DFT results

## orthorhombic Co5 Ga1 Pt2 (space group Amm2)
r2SCAN meta-GGA results
net magnetization: 1.22 μ_B/atom

## orthorhombic iron monoaluminide (space group Cmmm)
r2SCAN meta-GGA results
Fe-3d N(EF) per eV per Fe atom: 0.44
Al-3p N(EF) per eV per Al atom: 0.12

## Co2Si-structured dinickel silicide (100)/scandium(0001) interface
r2SCAN+rVV10 results
remark: this method failed its lab check
work of interfacial separation per unit area: 3.92 J m⁻²
adhesion work (no more than twice the surface energy of the metal): 3.00 J m⁻²
contact angle θ: 0 deg

## MoO3 (space group P6322)
r2SCAN meta-GGA results
calculated band gap Eg: 1.61 eV
experiment: MoO3 (α, orthorhombic): band gap = 3.0 eV (bulk, approximate value)